Simulation summary

[r²SCAN+SOC] CuCl in Pa-3 (remark: The undoped crystal's own electrons and holes change the coefficient by 10 μV/K or more up to 10¹⁸ per cm³ at 600 K and up to 10¹⁹ at 900 K, and the second set's often at heavier doping and lower temperature too. Those values, of which some even have their sign reversed, hang on the gap, and on giving electrons and holes the same relaxation time. r2SCAN usually makes a gap too narrow. HSE06 gives these bands a gap of 2.13 eV): intrinsic electrical conductivity divided by the relaxation time at 600 K = 0.0040 ×10¹⁸ per Ω m s, intrinsic electrical conductivity divided by the relaxation time at 900 K = 0.10 ×10¹⁸ per Ω m s
[r²SCAN shifted to the HSE06 gap] InGeF5 in Immm, No. 71: refractive index n (λ → ∞) = 1.60, clamped-ion dielectric permittivity ε(∞) = 2.56, refractive index at a wavelength of 589 nm = 1.63, long-wavelength birefringence = 0.044, birefringence (λ = 589 nm) = 0.042, Abbe number = 31
[r²SCAN+rVV10 with HSE06 band edges] cubic KCl(100)/cubic BeS(110) interface, fit 2: valence band offset Ev(KCl) − Ev(BeS) = -1.18 eV, conduction band offset Ec(KCl) − Ec(BeS) = 1.33 eV
[r2SCAN meta-GGA] Cr2Ni5Ru in Immm: imaginary dielectric function ε2 (interband only) at 3 eV = 17, imaginary dielectric function ε2 (interband only) at 5 eV = 6.7
[r²SCAN+rVV10] Y8GeBi3Te4 in R-3m, No. 166: mean imaginary dielectric constant ε₂ due to interband transitions at wavelengths of 800 to 2500 nm = 2.2
[r²SCAN with HSE06 band edges] Y3CuGeSe7 in P63, No. 173, Ge antisite on the Y site, in the growth that favours it most (remark: further charges may be stable): E_form at the VBM (q = +1) = 1.90 eV, E_form at the VBM (q = 0) = 1.34 eV, E_form at the VBM (q = -1) = 1.72 eV
[r2SCAN meta-GGA] KWO2F3 in Imma: volumetric mass density = 4.56 g/cm³
[r2SCAN meta-GGA] Sr3Tc2O7 in I4/mmm, No. 139: ab-plane hole mass = 1.1 m_e